First-principles data

Crystal	Space group	Case	experiment	Method	Remark	Result
O8Sr6Ti	Fm-3m, no. 225	titanium on the strontium site	-	r2SCAN with HSE06 band edges	further charges may be stable	(2+/+) thermodynamic transition level above the valence band edge 3.77 eV; (+/0) thermodynamic transition level above the valence band edge 4.20 eV
monoclinic gallium sesquioxide	-	nitrogen substitutional on oxygen	Ga2O3 (β, C2/m): defect level above the valence band = 0.165 eV (film, for N, acceptor)	DFT (r2SCAN)	-	(4+/2+) thermodynamic transition level above the valence band edge 0.00 eV; (2+/+) thermodynamic transition level above the valence band edge 0.31 eV; (+/0) thermodynamic transition level above the valence band edge 0.55 eV; acceptor ionization energy (0/-) 1.72 eV